DFT results

PBE gives NaEuGdF₆ (P3, No. 143) a magnetic moment of 0.00 μB/formula unit.
r2SCAN gives Na₂CrNpO₆ (P2₁/c, No. 14) a magnetic moment of 3.0 μB/formula unit.
PBEsol+SOC predicts that Fe₆AlGe₂ (P6̄2m, No. 189) (remark: another spin order may be lower) has a magnetic moment of 11.87 μB/formula unit.
HSE06 gives MgSc2O4 (Fd-3m) a magnetic moment of 0.00 μB/formula unit.